Calculations on NiIn₄ [No. 68] with PBE yield a unit cell volume (Z = 4) of 470.3 Å³.

Calculations on PtRh₄ [No. 87] with vdW-DF3-opt2 yield a conventional cell volume (10 atoms) of 140.8 Å³.

With PBEsol, we obtain for Cd3Mg3Se2Te4 [Cm] a volume of the conventional unit cell (24 atoms) of 753.7 Å³ and a volume per atom of 31.41 Å³.

Calculations on ScGaAl₂O₆ [No. 146] with PBEsol yield a cell volume (hexagonal axes, 30 atoms) of 290.0 Å³.

Calculations on NbSiC₂ [No. 186] with PET-OMAD-S (machine-learned potential) yield a volume of the unit cell of 97.49 Å³ and a number of atoms in the cell of 8.

With r²SCAN, we obtain for Zn₃As₂O₆ (zinc orthoarsenite) [No. 55] a unit cell volume (Z = 4) of 689.9 Å³.

With r2SCAN+D3(BJ), we obtain for Ba₂Ag₂ZnO₂S₂ [No. 139] a unit-cell volume of 335.0 Å³, a number of atoms in the cell of 18 and a volume per atom of 18.61 Å³.

With PBEsol, we obtain for Ga₄SeS₃ [No. 6] a cell volume V of 182.2 Å³, a number of formula units Z of 1 and a volume per atom of 22.77 Å³.

With LDA, we obtain for CuInSe₂ (copper indium diselenide) [No. 160] a unit-cell volume (hexagonal axes) of 278.2 Å³, a number of atoms in the cell of 12 and a volume per atom of 23.18 Å³.

Calculations on La2Nd3Ta5O20 [Cmc21] with r2SCAN+rVV10 yield a cell volume (Z = 4) of 1598 Å³.

With Vashishta (force field), we obtain for orthorhombic tridymite (silica) [No. 20] a unit cell volume of 344.9 Å³ and a number of formula units Z of 8.

With r2SCAN+U, we obtain for FeAsO₄ (ferric arsenate) [No. 14] a unit cell volume of 359.3 Å³, a number of formula units Z of 4 and a volume per atom of 14.97 Å³.

Calculations on Cd₃Sn₂S₃Te₂ [No. 160] with PBEsol yield a cell volume V (hexagonal axes) of 722.5 Å³ and a number of formula units Z of 3.

Calculations on ordered W₀.₇₅Mo₀.₂₅O₃ [No. 107] with r²SCAN yield a volume of the unit cell (32 atoms) of 449.2 Å³.

Calculations on Rb₂ZrCl₆ (rubidium hexachlorozirconate) [No. 148] with r2SCAN+D3(BJ) yield a volume of the conventional unit cell (hexagonal axes, Z = 3) of 769.7 Å³.

Calculations on ordered In₀.₃₇₅Ga₀.₆₂₅N [No. 156] with r²SCAN yield a volume of the unit cell (16 atoms) of 206.6 Å³.

Calculations on Cu2Pt3Ag4 [Imm2] with EAM (force field) yield a volume of the unit cell (Z = 2) of 266.2 Å³.

With r²SCAN, we obtain for TiMn₇Ni₈Sb₈ [No. 216] a unit cell volume (Z = 4) of 1644 Å³ and a volume per atom of 17.13 Å³.

With r²SCAN, we obtain for GdNi2Pd2In [Imm2] a volume of the unit cell of 195.5 Å³ and a number of formula units Z of 2.

With r²SCAN, we obtain for ordered Ga₀.₅Al₀.₅As₀.₇₅Sb₀.₂₅ [No. 38] a unit cell volume of 389.9 Å³ and a number of atoms in the cell of 16.

With PBE+D3(BJ), we obtain for InAuBr₂ [No. 156] a conventional cell volume of 231.8 Å³, a number of atoms in the cell of 8 and a volume per atom of 28.98 Å³.

With SevenNet-l3i5 (machine-learned potential), we obtain for KBiHf₂O₆ [No. 38] a unit-cell volume (20 atoms) of 288.2 Å³.

With r²SCAN, we obtain for CsMg₄N₂As [No. 123] a unit cell volume (8 atoms) of 160.3 Å³.

With PET-OMat-S (machine-learned potential), we obtain for RhCu₇ [No. 225] a unit cell volume of 390.6 Å³, a number of atoms in the cell of 32 and a volume per atom of 12.21 Å³.